Calculated properties

1. Sc₃ZrTi₂Co₆ (Cmmm): GGA-PBEsol unit-cell volume (Z = 2) 340.9 Å³
2. MnAu3 (Pmmn): r²SCAN unit-cell volume 135.7 Å³, number of formula units Z 2, volume per atom 16.96 Å³
3. Sr₃AgF₇ (Cmcm): r²SCAN unit-cell volume 735.7 Å³, number of formula units Z 4, volume per atom 16.72 Å³
4. PbCdCl₄ (P4/mmm): optB88-vdW unit-cell volume 155.2 Å³, number of atoms in the cell 6
5. Ag₂HgGeS₄ (I4̄2m): r2SCANh unit-cell volume 368.9 Å³, number of formula units Z 2
6. WMo₂O₆ (P4₂/mnm): r²SCAN unit-cell volume (18 atoms) 200.0 Å³
7. Mg₂ZnO₃ (P3̄m1): SevenNet-l3i5 (machine-learned potential) unit-cell volume 138.3 Å³, number of formula units Z 2, volume per atom 11.52 Å³
8. MnCu (P4/mmm): HSE unit-cell volume (2 atoms) 28.28 Å³
9. TaCrN2 (Imm2): PW91 unit-cell volume 77.97 Å³, number of formula units Z 2
10. Ca₃Au₂In (P4/mmm): r²SCAN unit-cell volume 150.3 Å³, number of atoms in the cell 6
11. Ag₃Zn₁₂Al (P4/mmm): r²SCAN unit-cell volume 237.4 Å³, number of formula units Z 1
12. SrCa₂Ga₄ (Immm): GGA-PBEsol unit-cell volume 355.5 Å³, number of formula units Z 2
13. TiNbCuAl5 (P4/mmm): GGA-PBEsol unit-cell volume 122.7 Å³, number of atoms in the cell 8
14. CoHf₂Se₆ (P3̄m1): r2SCAN+rVV10 unit-cell volume (Z = 4) 826.2 Å³
15. ordered In₀.₅Ga₀.₅S (I4/mcm): MS1 unit-cell volume 372.4 Å³, number of atoms in the cell 16
16. Ca3Zn2In4 (C2/m): r²SCAN unit-cell volume (Z = 2) 450.2 Å³